Compound  Space group  Method  Spread in the absorption edge across light polarizations [eV]  High-frequency dielectric constant ε∞ in the independent-particle approximation  Theoretical maximum solar cell efficiency for a film 500 nm thick [%]  Absorption coefficient at 589 nm [per μm]
Na₆BP(PO₄)₂  Imm2, No. 44  r²SCAN with independent particles and HSE06's gap  0.53  3.46  32.9  8.54